DFT results

crystal	symmetry	theory	remark	alloy formation enthalpy from the Fm-3m parent compounds NaI and LiI [meV/atom]
Na3LiI4	Pm-3m	PBEsol	doubtful: the cell and its end members may not have kept one structure	17.77